Calculated properties

Ca4Cd2AsPSb2 (Cm) by HSE06 (remark: doubtful: it includes the strain energy of another functional's geometry) → mixing energy relative to Ca$_2$CdAsSb and Ca$_2$CdPSb in the Cmc21 structure 0.955 meV per atom